{"formula": "Ge2As2Te5(0001) slab", "sg": "P-3m1, no. 164", "xc": "r2SCAN+D4", "valence band maximum below the vacuum level [eV]": 4.83}
{"formula": "RbSmO2", "sg": "R-3m", "case": "at 600 K", "xc": "r2SCAN", "phonon frequency below which 50% of the heat is carried [cm^-1]": 82, "phonon frequency below which 90% of the heat is carried [cm^-1]": 169}
{"formula": "CsSb2Se4", "sg": "P-1, no. 2", "xc": "r2SCAN+rVV10", "nearest-neighbour spacing d(Se–Se) [Å]": 2.39, "NN Sb–Se separation [Å]": 2.57, "NN Cs–Se separation [Å]": 3.61}
{"formula": "mercury cadmium telluride (HgCdTe2)", "sg": "I-42d, no. 122", "xc": "r2SCAN + SOC", "valence-band spin-splitting energy [meV]": 4, "spin splitting Δ_CB [meV]": 0.00, "conduction band spin splitting parameter α_c [eV Å]": 0.30}
{"formula": "Y6BiAs2S3", "sg": "P-1, no. 2", "case": "neutral arsenic on the sulfur site (site 1 of 2), supercell of 36 atoms", "xc": "r2SCAN", "mean outward relaxation of the nearest neighbours around the defect [Å]": 0.024, "largest atomic shift in the host crystal [Å]": 0.044}
{"formula": "manganese copper aluminum boride (Mn8CuAl3B8)", "sg": "P2/m, no. 10", "xc": "r2SCAN", "atomic volume [Å^3/atom]": 9.7}
{"formula": "sodium protactinium phosphide (NaPaP2)", "sg": "R-3m, no. 166", "xc": "r2SCAN shifted to the HSE06 gap", "n_⊥c (λ = 589 nm)": 4.95, "refractive index at 589 nm for light polarized along c": 3.88}
{"formula": "YScZn2Sn2", "sg": "P63/mmc", "xc": "r2SCAN", "electron-phonon coupling strength": 0.12, "relative contribution of the three lowest phonon branches to λ [%]": 11, "superconducting critical temperature T_c [K]": 0.00, "anisotropic superconducting transition temperature [K]": 0.00, "electronic specific heat coefficient γ including electron-phonon enhancement [mJ/(K² mol of formula units)]": 2.5, "electronic density of states N(E_F) for both spin directions [per eV per atom]": 0.16}
{"formula": "Ti-Au-Ga compound Ti3Au2Ga3", "sg": "Immm, no. 71", "xc": "r2SCAN", "ε_1 at 633 nm": 3.3, "Im(ε) at 633 nm": 22}
{"formula": "La-Rh-Au compound La2RhAu3", "sg": "Pmm2, no. 25", "xc": "r2SCAN", "principal component of the electric field gradient at the rhodium site [×10²¹ V/m²]": -13.6, "η_Q(Rh)": 0.42}
{"formula": "copper oxychloride", "sg": "P21/c, no. 14", "experiment": "Cu2(OH)3Cl (atacamite, Pnma): density 3.76 g/cm³ (from specific gravity)", "xc": "r2SCAN", "energy above hull (E_hull) [meV atom⁻¹]": 0.0, "cohesive energy of the solid [eV atom⁻¹]": 3.65, "D_calc [g/cm^3]": 3.76}
{"formula": "lanthanum magnesium antimonide (LaMg3Sb3)", "sg": "R-3, no. 148", "xc": "HSE06 + SOC", "600 K thermoelectric power (TEP) without doping [uV/K]": 120, "900 K thermoelectric power (TEP) without doping [uV/K]": 75}
{"formula": "In3Ga5P5As3", "sg": "Pmm2, no. 25", "case": "neutral arsenic on the indium site (next to 4 P), pure-element reservoirs, 32-atom supercell", "xc": "r2SCAN-L", "remark": "doubtful: it includes the strain energy of another functional's geometry", "defect formation enthalpy ΔH_f [eV]": 2.18}
{"formula": "ScGa2/4H-SiC(000-1) interface", "xc": "r2SCAN with HSE06 band edges", "remark": "this method failed its lab check", "Schottky barrier Φ_n [eV]": 1.36, "Schottky barrier Φ_p [eV]": 1.78}
{"formula": "strontium gallium antimonide (SrGaSb)", "sg": "Pnma, no. 62", "xc": "r2SCAN+rVV10", "mean Bader charge on strontium atoms [e]": 1.40, "mean Bader charge on gallium atoms [e]": -0.03, "mean Bader charge on antimony atoms [e]": -1.37}
{"formula": "cubic perovskite cesium calcium bromide", "xc": "r2SCAN+rVV10", "remark": "without LO-TO splitting", "ω_max(Γ) [cm^-1]": 219}
{"formula": "calcium telluride (Ca6Te5)", "sg": "C2/m, no. 12", "xc": "r2SCAN+rVV10 and r2SCAN", "hole–LO-phonon Fröhlich coupling α_h": 2.00, "hole polaron binding energy [meV]": 47, "h⁺ polaron eff. mass [mₑ]": 3.6, "effective LO phonon energy ħω_LO [meV]": 23}
{"formula": "Lu-Hf-Pd compound Lu3HfPd4", "sg": "Cm, no. 8", "xc": "HSE06", "N(E) within ~0.4 eV of E_F [states/eV per atom]": 0.454, "alloy formation enthalpy from the Cmcm parent compounds LuPd and HfPd [meV atom⁻¹]": 17.00}
{"formula": "Mg2ZnBN3", "sg": "P63/mmc, no. 194", "case": "calculated at 600 K", "xc": "r2SCAN", "median v_g (heat carriers, lowest-κ direction) [km/s]": 2.7, "median relaxation time of heat-carrying phonons along the lowest-κ direction [ps]": 5.5}
{"formula": "tungsten molybdenum oxide (WMoO6)", "sg": "R3m, no. 160", "case": "electrons in the conduction band", "xc": "HSE06 + SOC", "maximum S²σ/τ at 300 K [×10¹⁰ W/(m K² s)]": 9.7, "maximum S²σ/τ at 600 K [×10¹⁰ W/(m K² s)]": 36, "maximum S²σ/τ at 900 K [×10¹⁰ W/(m K² s)]": 66}
{"formula": "Ba2B10O17", "sg": "P-1", "xc": "r2SCAN", "hole effective mass at 15° from the normal to the bc plane [mₑ]": 5.5, "hole effective mass at 11° from the c axis [mₑ]": 8.2, "hole effective mass at 22° from [11−1] [mₑ]": 12}
{"formula": "Dy12C6I17", "sg": "C2/c, no. 15", "xc": "r2SCAN+rVV10", "atomic volume [Å^3/atom]": 30.4}
{"formula": "Sc5AuS8", "sg": "F-43m", "xc": "PBEsol", "hole effective mass m_h* harmonically averaged over directions [mₑ]": 0.708, "G_VRH [GPa]": 20.64, "VRH Young's modulus [GPa]": 57.18, "elastic stiffness c11 [GPa]": 102.3, "elastic stiffness c12 [GPa]": 73.23}
{"formula": "tantalum palladium sulfide (Ta2PdS6)", "sg": "C2/m, no. 12", "case": "manganese on the tantalum site, growth conditions most conducive to defect formation", "xc": "r2SCAN+rVV10 with HSE06 band edges", "remark": "further charges may be stable", "defect formation energy ΔH_D,q (q = 0, E_F = E_V) [eV]": 1.32}
{"formula": "Nb-Ta-Mo compound NbTaMo4", "sg": "Cmm2, no. 35", "xc": "optB88-vdW", "remark": "doubtful: it includes the strain energy of another functional's geometry", "enthalpy of formation [eV atom⁻¹]": -0.07}
{"formula": "TmRuGe", "sg": "Pnma", "case": "(001) surface, ending in Tm over Ge", "xc": "r2SCAN", "surface energy [J/m^2]": 1.66}
{"formula": "Tl-2212 (Tl-2212)", "xc": "LDA", "total magnetic moment per atom [μB/atom]": 0.00}
{"formula": "Ni5GeSe2", "sg": "I4/mmm, no. 139", "xc": "r2SCAN+rVV10", "single-crystal elastic constant C11 [GPa]": 176, "single-crystal elastic constant C12 [GPa]": 42.2, "single-crystal elastic constant C13 [GPa]": 30.3, "single-crystal elastic constant C33 [GPa]": 66.6, "single-crystal elastic constant C44 [GPa]": 31.8, "single-crystal elastic constant C66 [GPa]": 73.0}
{"formula": "Sr6ScAl(BO3)6", "sg": "R-3, no. 148", "case": "calculated at 300 K", "xc": "r2SCAN", "median mean free path (MFP) of heat-conducting phonons [nm]": 25, "median phonon group velocity (heat-carrying modes) [km/s]": 3.3, "median phonon lifetime (heat-carrying modes) [ps]": 7.4}
{"formula": "Pt-Pd-Ni compound Pt2PdNi3", "sg": "P2/m, no. 10", "case": "same cell size and shape as Co2PdNi3", "xc": "PBEsol+DMFT", "maximum dynamically screened moment of a d shell in the paramagnetic state [μ_B]": 0.249, "largest instantaneous d-shell magnetic moment [μ_B]": 1.032, "quasiparticle mass enhancement": 1.543}
{"formula": "Ge4SnSe2Te3", "sg": "R3m", "xc": "r2SCAN", "computed E_g [eV]": 0.31}
{"formula": "Sr-Mg-Ag compound Sr4Mg3Ag", "sg": "P4/mmm, no. 123", "case": "(100)-oriented surface, half a plane of Sr termination above Mg3Ag", "xc": "r2SCAN", "surface energy [J/m^2]": 0.68}